First-principles data

According to first-order quasi-harmonic phonons in HSE06+D3 (with r2SCAN's k-mesh correction), zinc-blende beryllium telluride has a volume at 300 K with vibrations by HSE06 of 21.51 Å³ per atom and a share of the positive part of the expansion at 300 K that modes with a negative Grüneisen parameter cancel, by HSE06 of 2 %.